{"formula": "hexagonal Co2RhSb3", "sg": "P6_3/mmc", "xc": "PET-OMat, harmonic, on a structure that the potential relaxed and DFT didn't", "lowest optical phonon at Γ (negative if imaginary) by a learned potential [cm⁻¹]": 57, "highest phonon at Γ without the LO shift by a learned potential [cm⁻¹]": 245, "lowest phonon among the waves that double the cell (negative if imaginary) by a learned potential [cm⁻¹]": 30, "most imaginary phonon (negative, or 0 if there is none) by a learned potential [cm⁻¹]": 0, "top of the phonon spectrum by a learned potential [cm⁻¹]": 250, "mean phonon frequency by a learned potential [cm⁻¹]": 145}
{"formula": "rhombohedral AlSiSe", "sg": "R-3m", "xc": "r²SCAN", "r2SCAN gap without the coupling [eV]": 1.43}